DFT results

Formula  Symmetry  Method  Computed min. direct gap [eV]
tetragonal LuSc5Au6Sb8  I-4  HSE06  1.08